DFT results

Calculations on the (Cu_i–Hf_Si) defect complex in low quartz (silica) with HSE06 (remark: the host may rearrange around Hf_Si–Cu_i(-1); the host may rearrange around Cu_i(-1)) yield a binding energy (positive if they attract) (Fermi level at the conduction band's bottom) of 1.00 eV.
With PBE0, we obtain for the (N_O–F_O) defect complex in β-gallium oxide (remark: F_O–N_O(+4) may not be converged) a binding energy (positive if they attract) (F_O(+1) + N_O(+3) → F_O–N_O(+4)) of -1.14 eV.
Calculations on the (Sc_Al–B_Al) defect complex in AlN (aluminum nitride) with r2SCAN yield a binding energy (positive if they attract) (B_Al(+1) + Sc_Al(0) → B_Al–Sc_Al(+1)) of 0.45 eV and a binding energy (positive if they attract) (B_Al(0) + Sc_Al(0) → B_Al–Sc_Al(0)) of 0.13 eV.
With PBE0, we obtain for the (Y_Hf–Ta_Hf) defect complex in ferroelectric orthorhombic hafnium oxide (remark: some electrons of Ta_Hf–Y_Hf(-4) may be the host's own; some electrons of Ta_Hf(-3) may be the host's own) a binding energy (positive if they attract) (Ta_Hf(-3) + Y_Hf(-1) → Ta_Hf–Y_Hf(-4)) of -0.25 eV.